Computed values

formula	space group	method	remark	result
CoNiCuAl2	P3m1	PET-OMat-S (machine-learned potential)	-	unit cell volume 66.50 Å³; number of atoms in the cell 5
Li2ZnSi	F-43m	r2SCAN meta-GGA	-	unit cell volume 216.6 Å³; number of atoms in the cell 16; volume per atom 13.54 Å³
AgAl	P-6m2	r2SCAN meta-GGA	-	unit cell volume 32.92 Å³; number of atoms in the cell 2; volume per atom 16.46 Å³
Nb4NiSi	P4/mcc	DFT (PBE)	-	unit cell volume (12 atoms) 194.3 Å³
NaCl-type silver monochloride	-	DFT (PBE)	-	unit cell volume (8 atoms) 175.9 Å³
Zr2Sc4FeAs2	Amm2	SevenNet-0 (machine-learned potential)	doubtful: it relaxed to a cell whose proportions differ from the given one's by over 8%	unit cell volume 349.3 Å³; number of atoms in the cell 18
TaW6	R-3	DFT (PBEsol)	-	unit cell volume (hexagonal axes, 21 atoms) 334.7 Å³
Li2B4O7 (dilithium tetraborate)	I41cd	PBE+D3	-	unit cell volume 936.0 Å³; number of atoms in the cell 104
CsMgF3 (caesium magnesium fluoride)	P63/mmc	r2SCAN0	-	unit cell volume (10 atoms) 175.4 Å³
LaCuHg2	Cmcm	PET-MAD-S 1.6 (machine-learned potential)	-	unit cell volume (Z = 4) 375.2 Å³
K2AlGaSe4	C2	DFT (PBEsol)	-	unit cell volume 466.2 Å³; number of formula units Z 2; volume per atom 29.14 Å³
Cs2Zn2BeTe4	Ibam	r2SCAN meta-GGA	-	unit cell volume (Z = 4) 1208 Å³